Simulation summary

According to DFT-r2SCAN, K4PdP2O8 (C2/m, no. 12) has a number of electrons in occupied 3p states per K atom of 6.0, a mean energy of the filled potassium 3p states measured from the valence band edge of -12.11 eV, a number of electrons in occupied 4d states per Pd atom of 8.6, a mean energy of the filled palladium 4d states measured from the valence band edge of -1.44 eV, a number of electrons in occupied 3p states per P atom of 1.1 and a mean energy of the filled phosphorus 3p states measured from the valence band edge of -5.27 eV.
According to DFT-r2SCAN, Sc9Sn3C2 (scandium tin carbide) (P-3m1, no. 164) has a number of electrons in occupied 2p states per C atom of 3.5 and a centroid of the occupied C 2p PDOS (EF = 0) of -3.03 eV.
According to DFT-r2SCAN, Ni5Ir (C2/m) has a number of electrons in occupied 3d states per Ni atom of 8.8, a centroid of the occupied Ni 3d PDOS (EF = 0) of -2.38 eV, a number of electrons in occupied 5d states per Ir atom of 8.1 and a centroid of the occupied Ir 5d PDOS (EF = 0) of -3.63 eV.
At the DFT-r2SCAN level, Mg3PdAg (Cmcm) shows a number of electrons in occupied 4d states per Pd atom of 9.7, a centroid of the occupied Pd 4d PDOS (EF = 0) of -3.08 eV, a number of electrons in occupied 4d states per Ag atom of 9.9 and a centroid of the occupied Ag 4d PDOS (EF = 0) of -5.54 eV.